DFT results

crystal & space group & functional & result \\
\hline
SrCa2Ir & Cmcm, #63 & r2SCAN & ΔE_hull 26 meV per atom; cohesive energy 3.54 eV/atom; DOS at E_F 0.55 per eV per atom; bare Sommerfeld coefficient 5.20 mJ/(mol K²); theoretical density 4.80 g/cm3; formation energy per atom including spin-orbit coupling -0.242 eV/atom \\
Zr2MnRu & P4/mmm, #123 & r2SCAN & ΔE_hull 90 meV per atom; cohesive energy 5.56 eV/atom; DOS at E_F 0.76 per eV per atom; bare Sommerfeld coefficient 7.20 mJ/(mol K²); theoretical density 7.98 g/cm3 \\
PdAgZn4 & F-43m, #216 & r2SCAN & ΔE_hull 82 meV per atom; cohesive energy 2.33 eV/atom; DOS at E_F 0.30 per eV per atom; bare Sommerfeld coefficient 4.26 mJ/(mol K²); theoretical density 9.15 g/cm3 \\
Zr2RhPt & Amm2, #38 & r2SCAN & ΔE_hull 11 meV per atom; cohesive energy 6.65 eV/atom; DOS at E_F 0.73 per eV per atom; bare Sommerfeld coefficient 6.88 mJ/(mol K²); theoretical density 10.7 g/cm3; formation energy per atom including spin-orbit coupling -1.025 eV/atom \\